According to DFT (r2SCAN), RuCuZnGa [F-43m] has a Re(ε) at 633 nm of -5.1 and an imaginary part of the dielectric constant at a wavelength of 633 nm of 13. According to r2SCAN+rVV10, CuSBr [No. 164] has a Re(ε) at 633 nm of -1.8 and an imaginary part of the dielectric constant at a wavelength of 633 nm of 0.91.